Crystal, Symmetry, Method, Result
TaF₄, #139, DFT-LDA, unit cell volume (Z = 2) 119.4 Å³
Hf2SnO6, P21/c, r2SCANh, unit cell volume (Z = 4) 416.9 Å³; volume per atom 11.58 Å³
CaZrSb, #139, r2SCAN+rVV10, unit cell volume (Z = 4) 318.6 Å³; volume per atom 26.55 Å³
cubic ScN, -, GGA-PBE, unit cell volume (8 atoms) 92.07 Å³; volume per atom 11.51 Å³
Zr₄CS, #12, r²SCAN, unit cell volume 227.2 Å³; number of atoms in the cell 12
YTiO₃, #167, GGA-PBEsol, "unit cell volume (hexagonal axes, Z = 6) 340.0 Å³"
CdHg₂S₃, #156, MACE-MPA-0 (machine-learned potential), unit cell volume (Z = 1) 161.2 Å³
ordered Si₀.₅Ge₀.₂₅Sn₀.₂₅, #160, rSCAN, unit cell volume (hexagonal axes) 292.6 Å³; number of atoms in the cell 12
GaAlO₃, #8, r²SCAN, unit cell volume 131.3 Å³; number of atoms in the cell 10
LiSrBi, Pnma, optB88-vdW, unit cell volume 344.5 Å³; number of formula units Z 4; volume per atom 28.71 Å³
Au₅Ga₂Sb₂, #2, r²SCAN, unit cell volume (9 atoms) 185.1 Å³
Al₆NP₄As, #156, rSCAN, unit cell volume (Z = 1) 229.1 Å³
AcFe₅P₃, #63, r²SCAN, unit cell volume (36 atoms) 536.4 Å³; volume per atom 14.90 Å³
MgCoGa₂, #139, r2SCAN+rVV10, unit cell volume 110.7 Å³; number of atoms in the cell 8; volume per atom 13.84 Å³
KP₂, #227, DFT-LDA, unit cell volume 453.2 Å³; number of atoms in the cell 24
SiGe, Cm, PET-OMAD-S (machine-learned potential), unit cell volume 339.7 Å³; number of formula units Z 8
A15 Nb₃Al, #223, r²SCAN, unit cell volume 139.4 Å³; number of formula units Z 2
CaGa₂Al₂, #129, HSE, unit cell volume 203.8 Å³; number of atoms in the cell 10
TiPdCuIn, #216, DFT-LDA, unit cell volume (16 atoms) 238.8 Å³
HfSn3Zr4N2, Fmmm, GGA-PBEsol, unit cell volume (Z = 4) 757.8 Å³
ordered Hf₀.₅Zr₀.₅Cl₄, #3, PBE+D3(BJ), unit cell volume (10 atoms) 274.1 Å³; volume per atom 27.41 Å³
Zn₃SiO₅, #129, rigid-ion Morse (force field), unit cell volume (18 atoms) 186.7 Å³
Y3LuSc4In2N10, C2, HSE, unit cell volume 510.9 Å³; number of atoms in the cell 40; volume per atom 12.77 Å³
CTi₂, #164, mBEEF, unit cell volume (3 atoms) 39.15 Å³